## tetragonal NaBe4P3 [P4/mmm]
r²SCAN+rVV10 results
cell volume V (Z = 1): 116.6 Å³
volume per atom: 14.57 Å³

## sulvanite copper niobium selenide [P-43m]
BLYP results
unit cell volume: 204.3 Å³
number of atoms in the cell: 8

## Zr3Ir3SiB2 [P-62m]
r2SCAN meta-GGA results
conventional cell volume: 129.6 Å³
number of atoms in the cell: 9

## cubic BaCo4InO7 [F-43m]
r2SCAN meta-GGA results
cell volume: 680.4 Å³
number of formula units Z: 4

## monoclinic Ir2SeSF2 [Pm]
rVV10 results
conventional cell volume (Z = 1): 102.8 Å³
volume per atom: 17.13 Å³

## Ti4C3 [C2/m]
GFN1-xTB (tight binding) results
cell volume V (14 atoms): 156.9 Å³

## BaK2SnS2Se2 [C2]
r2SCAN meta-GGA results
unit-cell volume (16 atoms): 547.6 Å³

## cubic LiRbHgTe [F-43m]
WC results
conventional cell volume (Z = 4): 486.6 Å³
volume per atom: 30.41 Å³